Computed values

| crystal | symmetry | functional | result |
|---|---|---|---|
| Al$_{6}$Au$_{2}$Ag | P$\bar{3}$m1 | DFT (r2SCAN) | unit cell volume (9 atoms) 163.9 Å³ |
| InCa$_{3}$P | C2/m | r²SCAN+rVV10 | unit cell volume (20 atoms) 605.6 Å³; volume per atom 30.28 Å³ |
| SnZrS$_{3}$Se | Pmn2$_{1}$ | r²SCAN+D3(BJ) | unit cell volume (Z = 2) 288.9 Å³; volume per atom 24.07 Å³ |
| Al$_{3}$Pt$_{2}$ | P$\bar{3}$m1 | SCAN | unit cell volume (5 atoms) 78.20 Å³ |
| HoAgSb2 | P4/nmm | DFT (PBEsol) | unit cell volume (8 atoms) 185.3 Å³ |
| AlScLi$_{2}$O$_{4}$ | P$\bar{3}$m1 | revPBE | unit cell volume (8 atoms) 93.60 Å³; volume per atom 11.70 Å³ |
| In$_{4}$P$_{2}$AsSb | P3m1 | r²SCAN+D3(BJ) | unit cell volume 225.6 Å³; number of formula units Z 1 |
| Al$_{2}$Pt$_{3}$Sc | P4/mmm | DFT (LDA) | unit cell volume (Z = 1) 89.92 Å³; volume per atom 14.99 Å³ |
| NiAs-type TiSb | - | DFT (PBEsol) | unit cell volume 85.22 Å³; number of formula units Z 2; volume per atom 21.31 Å³ |
| W$_{17}$O$_{47}$ | P2/m | hybrid DFT (HSE06) | unit cell volume (Z = 1) 853.8 Å³; volume per atom 13.34 Å³ |
| SnMgCuLiSe$_{4}$ | I$\bar{4}$ | r²SCAN+rVV10 | unit cell volume (16 atoms) 389.9 Å³; volume per atom 24.37 Å³ |
| CsPSSe$_{2}$ | Immm | DFT (r2SCAN) | unit cell volume (20 atoms) 681.2 Å³ |